Calculated properties

1. ScHfNi (Pnma), (001) surface, 15.3 Å film: r2SCAN+rVV10 E_vac − EF 3.12 eV
2. Ag2Te2O7 (Imma), (101) surface, ending in half a plane of O over O: r²SCAN E_vac − EF 5.88 eV
3. Sc₂SnN, slab cut parallel to the (112̄0) plane, about 10 Å thick (on the ordered crystal's own axes): WC E_vac − EF 2.65 eV
4. La₄Pd₁₀In₂₁ (C2/m, monoclinic), (201̄) surface plane, In-terminated, with In and La beneath: r²SCAN E_vac − EF 3.74 eV
5. Sc₄PtNi₂Au (R3̄m, rhombohedral), (101̄0) surface plane, 5.3 Å film: r2SCAN+rVV10 E_vac − EF 3.46 eV
6. CuMn₂O₄ (copper manganite) (I4₁/amd, tetragonal), (001) surface plane, Cu-terminated, with 2 O beneath: r²SCAN E_vac − EF 4.12 eV
7. Mg2Au (P4/nmm), (110) surface: r²SCAN E_vac − EF 3.88 eV
8. Cr3Rh4 (C2/m), (100) surface, 8.2 Å film: r²SCAN (remark: doubtful) E_vac − EF 4.21 eV
9. A15 Nb3Al (Pm-3n), (310) surface: r²SCAN E_vac − EF 4.01 eV
10. Ba₄Ag₃Ga (Pmm2, orthorhombic), (010) surface plane, Ba₂AgGa-terminated, with Ba₂Ag₂ beneath: r²SCAN E_vac − EF 2.47 eV
11. Hf4Ru3Ir (I4/mmm), (100) surface, 11.4 Å film: r2SCAN+rVV10 E_vac − EF 4.53 eV
12. C15 CaPd₂, (110) surface plane, Pd-terminated, with CaPd beneath: r²SCAN E_vac − EF 4.05 eV
13. BaCuAs (I4₁md, tetragonal), (100) surface plane, 8.8 Å film: r²SCAN E_vac − EF 2.66 eV
14. L12 VRh₃, (100) surface plane, terminated by 2 Rh, with VRh beneath: r²SCAN E_vac − EF 4.59 eV
15. YMn₂B₂ (I4/mmm, tetragonal), (100) surface plane, 5.1 Å film: LDA E_vac − EF 3.83 eV
16. Rh₂NbGa (I4/mmm, tetragonal), (112) surface plane: r²SCAN E_vac − EF 4.48 eV